HfS₂ [R-3m, No. 166]; r²SCAN; volumetric mass density: 5.56 g cm⁻³; ΔE vs. competing phases: -93 meV atom⁻¹; atomization energy per atom: 5.89 eV/atom [measured: HfS2 (hexagonal, P-3m1): density = 6.03 g/cm³ (theoretical density)]
Al₂F₈Ra [I-42m, No. 121]; r²SCAN; volumetric mass density: 4.54 g cm⁻³; ΔE vs. competing phases: 9 meV atom⁻¹; atomization energy per atom: 5.39 eV/atom